DFT results

WMo2O8 (C2/m, No. 12) by r²SCAN+U+rVV10 -> unit-cell volume (Z = 2) 295.9 Å³
MgCd (P4/mmm, No. 123) by DFT-r2SCAN -> unit-cell volume 41.97 Å³, number of formula units Z 1
Ba3SrV2O9 (P63/mmc, No. 194) by PBE+U -> unit-cell volume 470.4 Å³, number of atoms in the cell 30
Sr3Y2Si3 (Fmm2) by DFT-r2SCAN -> unit-cell volume (Z = 8) 1863 Å³
L12 TiPd3 by DFT-PBE -> unit-cell volume 60.40 Å³, number of atoms in the cell 4
Hf4SbAsP2 (P-6m2, No. 187) by PET-OMAD-S (machine-learned potential) -> unit-cell volume 153.4 Å³, number of formula units Z 1
RbCoBr3 (I4/mcm, No. 140) by r²SCAN+rVV10 -> unit-cell volume (Z = 4) 548.4 Å³
(NH4)2SnF6 (P-3m1, No. 164) by r²SCAN+rVV10 -> unit-cell volume 144.3 Å³, number of atoms in the cell 17, volume per atom 8.490 Å³